First-principles data

## B1 Ir1 Pd1 in Fdd2, (010) surface plane, outermost layer B, subsurface IrPd
r2SCAN results
scalar surface stress ½ Tr f (positive if tensile): 1.7 N/m

## K3P in P63/mmc, (0001) surface, ending in K over KP
r²SCAN+rVV10 results
scalar surface stress ½ Tr f (positive if tensile): 0.6 N/m

## Al2 C1 Ta3 in P4_132, (110) surface plane, outermost layer 2 Ta, subsurface 2 Al
r2SCAN results
scalar surface stress ½ Tr f (positive if tensile): 1.5 N/m

## As1 Bi2 Te1 in R-3m, (0001) surface plane, outermost layer half a plane of Te, subsurface Bi
r²SCAN+rVV10 results
scalar surface stress ½ Tr f (positive if tensile): 1.1 N/m

## B2 Dy1 Ir2 in Fddd, (010) surface plane, outermost layer B, subsurface DyIr2
r2SCAN results
scalar surface stress ½ Tr f (positive if tensile): 2.6 N/m

## RhIn2 in P4/mmm, (100) surface, ending in half a plane of In over RhIn
r2SCAN results
scalar surface stress ½ Tr f (positive if tensile): 2.0 N/m

## Cu2Cr3GeS8 in R-3m, (10-11) surface, ending in half a plane of Cr over Cu
r2SCAN results
scalar surface stress ½ Tr f (positive if tensile): -0.2 N/m

## Ag1 Ca1 Mg2 in Cmcm, (100) surface plane, outermost layer Ag1 Ca1 Mg2, subsurface Ag1 Ca1 Mg2
r2SCAN results
scalar surface stress ½ Tr f (positive if tensile): 0.6 N/m

## La3Ni4P4O2 in I4/mmm, (001) surface, ending in half a plane of O over La
r2SCAN results
scalar surface stress ½ Tr f (positive if tensile): 2.5 N/m

## Al1 La1 Zn2 in Cmcm, (001) surface plane, outermost layer Zn, subsurface LaAl
r2SCAN results
scalar surface stress ½ Tr f (positive if tensile): 0.9 N/m

## full-Heusler Ru2CrGe, (110) surface plane, outermost layer Ru2CrGe, subsurface Ru2CrGe
r2SCAN results
scalar surface stress ½ Tr f (positive if tensile): 2.8 N/m

## MgHfN2 in R-3m, (21-34) surface, ending in MgHfN2 over MgHfN2
r2SCAN results
scalar surface stress ½ Tr f (positive if tensile): 0.7 N/m